Simulation summary

triclinic ordered Rb2Te1.5S1.5 (P1, No. 1); r²SCAN+rVV10; conventional cell volume (10 atoms) 340.5 Å³
monoclinic ordered W0.25Mo0.75O3 (Pm, No. 6); rVV10; conventional cell volume (16 atoms) 206.3 Å³; volume per atom 12.89 Å³
monoclinic FeCoSi2 (P2_1, No. 4); r2SCAN meta-GGA; conventional cell volume (8 atoms) 85.60 Å³; volume per atom 10.70 Å³
rhombohedral Nb2CuAl3 (R-3m, No. 166); HSE06 hybrid DFT; conventional cell volume (hexagonal axes, 18 atoms) 270.9 Å³; volume per atom 15.05 Å³
rhombohedral LuGaO3 (R-3c, No. 167); r2SCAN meta-GGA; conventional cell volume (hexagonal axes, 30 atoms) 391.2 Å³; volume per atom 13.04 Å³
rhombohedral Ti2GeO (R3m, No. 160); WC; conventional cell volume (hexagonal axes) 151.4 Å³; number of formula units Z 3
rhombohedral Pb4ZnS4Se (R3m, No. 160); DFT-LDA; conventional cell volume (hexagonal axes) 691.8 Å³; number of atoms in the cell 30; volume per atom 23.06 Å³
monoclinic LaMgNiN3 (P2_1/m, No. 11); r2SCAN meta-GGA; conventional cell volume (Z = 12) 1258 Å³
half-Heusler HfNiSi; MACE-MPA-0 (machine-learned potential); conventional cell volume 191.7 Å³; number of formula units Z 4
tetragonal FeOsO4 (I4_1md, No. 109); r²SCANh; conventional cell volume (24 atoms) 253.0 Å³; volume per atom 10.54 Å³
4H-SiC (P63mc); DFT-LDA; conventional cell volume 82.01 Å³; number of atoms in the cell 8
hexagonal diamond Sn (P6_3/mmc, No. 194); DFT (PBE); conventional cell volume 145.7 Å³; number of atoms in the cell 4